Computed values

With SevenNet-0 (machine-learned potential), we obtain for Li2SrTa2O7 [I4/mmm, no. 139] a conventional cell volume (Z = 2) of 293.6 Å³. With PET-OMAD-S (machine-learned potential), we obtain for ordered Sn1.5SiGe0.5N4 [Cm, no. 8] a unit cell volume of 307.9 Å³, a number of atoms in the cell of 28 and a volume per atom of 11.00 Å³.